Simulation summary

formula  space group  functional  result
NiGa  P6/mmm  r2SCAN  density ρ 7.69 g/cm3; decomposition energy (negative if stable) -2 meV/atom; cohesive energy (E_coh) 4.15 eV atom⁻¹; DOS at EF 0.36 per eV per atom
CaCu4P2  P42/mnm  r2SCAN  density ρ 5.96 g/cm3; cohesive energy (E_coh) 4.00 eV atom⁻¹; DOS at EF 0.17 per eV per atom
TiMgLi2O4  I-4m2, tetragonal  r2SCAN  density ρ 3.51 g/cm3; decomposition energy (negative if stable) 28 meV/atom; cohesive energy (E_coh) 5.48 eV atom⁻¹
ThTeF2  Pmmn, orthorhombic  r2SCAN+D4  density ρ 8.53 g/cm3; decomposition energy (negative if stable) 24 meV/atom
PbSr2  Pnma, orthorhombic  r2SCAN+rVV10  density ρ 5.52 g/cm3; decomposition energy (negative if stable) -81 meV/atom; cohesive energy (E_coh) 3.05 eV atom⁻¹
LiAsF6  R-3, rhombohedral  r2SCAN+rVV10  density ρ 3.70 g/cm3; decomposition energy (negative if stable) -141 meV/atom; cohesive energy (E_coh) 3.88 eV atom⁻¹
Ca4Bi2O  I4/mmm  r2SCAN+rVV10  density ρ 5.40 g/cm3; decomposition energy (negative if stable) -65 meV/atom; cohesive energy (E_coh) 4.16 eV atom⁻¹
BeB2O4  I-42d  r2SCAN  density ρ 3.43 g/cm3; cohesive energy (E_coh) 6.52 eV atom⁻¹